Simulation summary

With r2SCAN+rVV10, we obtain for Ga₂CuAg₂ (No. 107) a unit cell volume of 155.2 Å³ and a number of atoms in the cell of 10.
Calculations on AlGa₂InSb₄ (No. 25) with r2SCAN meta-GGA yield a unit cell volume of 244.0 Å³ and a number of formula units Z of 1.
Calculations on AlNaCs₂Br₆ (No. 225) with DFT (PBEsol) yield a unit-cell volume of 1259 Å³ and a number of formula units Z of 4.
Calculations on Sn₄Ni₃ (No. 2) with r2SCAN meta-GGA yield a unit cell volume of 124.1 Å³ and a number of formula units Z of 1.
With DFT-LDA, we obtain for AlNiCoTa (No. 216) a unit cell volume (16 atoms) of 200.0 Å³ and a volume per atom of 12.50 Å³.
Calculations on CdPbSSe (No. 123) with DFT (PBEsol) yield a cell volume of 96.71 Å³ and a number of atoms in the cell of 4.
Calculations on bismuth niobate (BiNbO₄) (No. 36) with r2SCAN meta-GGA yield a cell volume V of 345.1 Å³ and a number of formula units Z of 4.
With AM05, we obtain for InAl4P4As (R3m) a unit cell volume (hexagonal axes) of 664.2 Å³, a number of formula units Z of 3 and a volume per atom of 22.14 Å³.
With r2SCAN meta-GGA, we obtain for Sn₃Zn₄O₁₀ (No. 12) a volume of the conventional unit cell (Z = 2) of 414.8 Å³.
Calculations on IrRuBaB₂ (No. 119) with r2SCAN meta-GGA yield a unit cell volume (10 atoms) of 179.8 Å³ and a volume per atom of 17.98 Å³.
With DFT (PBE), we obtain for α-titanium (No. 194) a volume of the unit cell (2 atoms) of 34.58 Å³ and a volume per atom of 17.29 Å³.
With MS0, we obtain for ScCs₂Br₅ (No. 123) a conventional cell volume (8 atoms) of 334.4 Å³.
With r2SCAN meta-GGA, we obtain for AlWTi₂ (No. 225) a unit-cell volume of 254.5 Å³ and a number of atoms in the cell of 16.
Calculations on KRbSiF₆ (No. 186) with r2SCAN meta-GGA yield a unit cell volume of 264.2 Å³ and a number of formula units Z of 2.
Calculations on M-dysprosium niobate with r2SCAN0 yield a unit-cell volume (Z = 4) of 289.4 Å³.
With r2SCAN meta-GGA, we obtain for Sr₄GeSe₅ (No. 79) a volume of the unit cell (Z = 2) of 595.5 Å³ and a volume per atom of 29.78 Å³.
With MACE-MPA-0 (machine-learned potential), we obtain for alpha-tin (No. 227) a conventional cell volume of 286.4 Å³ and a number of atoms in the cell of 8.
Calculations on Ta2Nb2AsP3 (Pmm2) with r2SCAN meta-GGA yield a conventional cell volume (8 atoms) of 129.9 Å³.
Calculations on ZrAuIn (P63mc) with vdW-DF3-opt2 yield a unit-cell volume (Z = 2) of 124.5 Å³ and a volume per atom of 20.75 Å³.
Calculations on MgPt2 (Fd-3m) with DFT (PBEsol) yield a volume of the conventional unit cell (Z = 8) of 407.5 Å³ and a volume per atom of 16.98 Å³.
Calculations on Co₄V₄N (No. 44) with PET-OMat-S (machine-learned potential) yield a volume of the conventional unit cell (Z = 2) of 200.7 Å³.
With DFT (PBEsol), we obtain for AgNaIn2Te4 (I-4) a volume of the unit cell of 564.1 Å³ and a number of atoms in the cell of 16.
With SevenNet-0 (machine-learned potential), we obtain for MnAcTeO₆ (No. 149) a cell volume V (9 atoms) of 134.1 Å³.
Calculations on CuKO (No. 139) with PET-OMAD-S (machine-learned potential) yield a conventional cell volume of 461.8 Å³ and a number of atoms in the cell of 24.